r2SCAN run on AlB2-type YB₂ finished: conventional cell volume = 36.44 Å³, number of formula units Z = 1, volume per atom = 12.15 Å³
PBEsol run on cubic Mn3Ga (space group Fm-3m) (remark: not the ground state) finished: unit cell volume = 180.2 Å³, number of formula units Z = 4
r2SCAN run on rhombohedral ScAl(BO₃)₂ (space group R-3, no. 148) finished: cell volume (hexagonal axes) = 267.6 Å³, number of formula units Z = 3
PBE+U run on cubic SrCo₃Mn₄O₁₂ (space group Im-3, no. 204) finished: unit cell volume (40 atoms) = 414.8 Å³